We ran DFT (r2SCAN) on Ge3Pd4SbSr2 (#115) and found that its number of 4d electrons per palladium atom in filled states is 9.3, its palladium 4d band centre (filled states only, Fermi level at zero) is -3.47 eV, its number of 4s electrons per germanium atom in filled states is 1.6, its germanium 4s band centre (filled states only, Fermi level at zero) is -8.62 eV, its number of 4p electrons per germanium atom in filled states is 3.0 and its germanium 4p band centre (filled states only, Fermi level at zero) is -3.04 eV.
We ran r²SCAN with HSE06's shift on non-crystalline Te0.56Ge0.28Se0.16 (remark: a learned potential made the glass) and found that its n(1550 nm) is 3.778.
When Va_{Nb} in wolframite-type NbO4Sc is calculated with r²SCAN with HSE06 band edges (remark: further charges may be stable), the number of unpaired electrons (q = 0) is 1, the number of unpaired electrons (q = -1) is 0.00 and the number of unpaired electrons (q = -5) is 0.00.
We ran DFT (r2SCAN) on Co2CrV (#123) and found that its reflectivity at 450 nm is 59 %, its reflectivity at 550 nm is 59 %, its reflectivity at 633 nm is 57 % and its reflectivity at 650 nm is 57 %.
We ran DFT (PBEsol) on the (001) surface of Ni (Fm-3m) (12.1 Å film) and found that its magnetization M is 0.6 Bohr magnetons per atom.
When Cu2Fe3Ni3 (#65) is calculated with PET-OMat-S (machine-learned potential), the formation enthalpy is 0.0 eV/atom.
When Al2IrSc (#63) is calculated with r²SCAN-L (remark: doubtful: it includes the strain energy of another functional's geometry), the formation enthalpy is -0.9 eV/atom.
When InLa4NSb (#63) is calculated with r²SCAN+rVV10, the formation enthalpy is -1.1 eV/atom.
When AgBr6TeTl (#149) is calculated with r²SCAN+rVV10, the average QTAIM atomic volume of Tl is 32.4 Å^3, the average QTAIM atomic volume of Ag is 20.1 Å^3, the average QTAIM atomic volume of Te is 20.0 Å^3 and the average QTAIM atomic volume of Br is 38.3 Å^3.
We ran r²SCAN+rVV10 on BaCuIrSr (#160) and found that its number of 5p electrons per barium atom in filled states is 6.0, its barium 5p band centre (filled states only, Fermi level at zero) is -13.69 eV, its number of 5d electrons per iridium atom in filled states is 8.7, its iridium 5d band centre (filled states only, Fermi level at zero) is -1.91 eV, its number of 3d electrons per copper atom in filled states is 9.7 and its copper 3d band centre (filled states only, Fermi level at zero) is -2.98 eV.
When AgKO12Te2V2 (#147) is calculated with hybrid DFT (HSE06), the HSE06 lattice thermal conductivity in the a direction at 300 K from the phonon BTE is 1.87 W m-1 K-1, the b-axis lattice thermal conductivity at 300 K (HSE06, phonon BTE) is 1.87 W m-1 K-1, the HSE06 κph(300 K) along the crystallographic c axis from the Peierls–Boltzmann equation is 0.43 W m-1 K-1, the thermal-conductivity-weighted median phonon mean free path at 300 K from HSE06 BTE calculations is 3.8 nm, the orientation-averaged phonon thermal conductivity at 300 K excluding phonon-isotope scattering (BTE with the HSE06 hybrid functional) is 1.39 W m-1 K-1 and the relative contribution of four-phonon processes to the scattering of heat-carrying modes at 300 K, from the Boltzmann transport equation with HSE06 is 11.3 %.
When S2Te2Y3 (#12) is calculated with DFT (PBEsol), the density is 4.855 g/cm^3, the average nearest-neighbor distance ⟨dNN⟩ is 2.788 angstrom, the cell parameter a is 14.72 angstrom, the unit-cell parameter b is 4.133 angstrom, the c is 6.988 angstrom and the β (conventional cell) is 109.5 deg.